Calculated properties

| Formula | Space group | Case | Theory | r2SCAN+G0W0 band gap with SOC [eV] | Splitting between majority- and minority-spin CBMs in r²SCAN-based G0W0 with spin-orbit interaction [eV] | Position of the lowest empty d state relative to the CBM from r²SCAN-based G₀W₀ with spin-orbit coupling [eV] |
|---|---|---|---|---|---|---|
| MnO5V2 | Cmcm, orthorhombic | start: r²SCAN | spin-polarised G0W0@r2SCAN (with r2SCAN+U's spin-orbit coupling added) | 2.90 | 0.00 | 0.00 |